Task: estimate the DFT (r2SCAN) result for the (100) face of lithium dihydrogen arsenate (LiH2AsO4) in Pna21, No. 33.
Answer: surface energy 0.42 J/m2

Q: What does DFT (r2SCAN) give for T′-samarium cuprate in I4/mmm, No. 139 (remark: has imaginary modes)?
A: The most imaginary phonon frequency is -55 cm-1, the highest phonon frequency is 607 cm-1 and the highest longitudinal phonon frequency at gamma is 599 cm-1.

Q: What does rVV10 give for C18H8B2N4O4 in P-1, No. 2 (at 3 GPa) (remark: doubtful: two programs disagree under rVV10)?
A: The electron effective mass is 1.98 m_e.

Q: What does hybrid DFT (HSE06) give for Al2GaP2N in Imm2, No. 44?
A: The computed band gap is 1.64 eV.